Simulation summary

iodide of Millon's base (Hg2NI) by PET-MAD-S 1.6 (machine-learned potential) -> formation energy 0.16 eV/atom
hexagonal PtTe in P63/mmc, hexagonal by DFT (PBEsol) -> formation energy -0.21 eV/atom
orthorhombic NdAuO3 in Pbcm, orthorhombic by r2SCAN meta-GGA -> formation energy -2.04 eV/atom
V2Pd in Cmmm by r2SCAN+rVV10 (remark: doubtful: it includes the strain energy of another functional's geometry) -> formation energy -0.06 eV/atom
rhombohedral ordered CdS0.75Te0.25 in R3m, rhombohedral by PET-OMAD-S (machine-learned potential) -> formation energy -0.54 eV/atom
orthorhombic CaLaRu4P4 in Cmmm, orthorhombic by DFT-LDA -> formation energy -1.03 eV/atom
orthorhombic ordered Mg1.5Cd0.5VF6 in Cmm2, orthorhombic by r2SCAN+U -> formation energy -3.32 eV/atom
Li2PbTeO6 in Pnn2 by r2SCAN meta-GGA -> formation energy -1.47 eV/atom
monoclinic Na3MnSiO4(BO3) in P21/m, monoclinic by r2SCAN+U -> formation energy -2.41 eV/atom
Ca3Zn9Si2 in Immm by r2SCAN meta-GGA -> formation energy -0.23 eV/atom
monoclinic Ba3AsP in P21/c, monoclinic by r2SCAN+rVV10 -> formation energy -1.26 eV/atom
rhombohedral Y3GaO6 in R3, rhombohedral by BLYP (remark: doubtful: it includes the strain energy of another functional's geometry) -> formation energy -3.18 eV/atom
hexagonal NbCo3Ge2 in P63/mmc, hexagonal by SOGGA -> formation energy -0.45 eV/atom
triclinic Ag2Mn3(P2O7)2 in P-1, triclinic by r2SCAN+U -> formation energy -2.19 eV/atom
Cd2P2Se6 in R-3 by r2SCAN+rVV10 -> formation energy -0.41 eV/atom
zero-dimensional perovskite Cs4PbBr6 by LAK -> formation energy -1.81 eV/atom
trigonal Zr4Pt2CN in P-3m1, trigonal by OFR2 -> formation energy -1.11 eV/atom
monoclinic KLiBeCl4 in P21/m, monoclinic by r2SCAN meta-GGA -> formation energy -1.95 eV/atom
ScAuZn in P-62m by optB88-vdW (remark: doubtful: it includes the strain energy of another functional's geometry) -> formation energy -0.68 eV/atom
rhombohedral KIF6 in R-3, rhombohedral by r2SCAN meta-GGA -> formation energy -2.02 eV/atom
LaPtSi in P213 by r2SCAN meta-GGA -> formation energy -1.25 eV/atom
orthorhombic LaY5Al6 in Immm, orthorhombic by r2SCAN meta-GGA -> formation energy -0.42 eV/atom
orthorhombic Y2OSe2 in Ibam, orthorhombic by r2SCAN meta-GGA -> formation energy -2.75 eV/atom
orthorhombic Cr2Si in Immm, orthorhombic by r2SCAN meta-GGA -> formation energy -0.09 eV/atom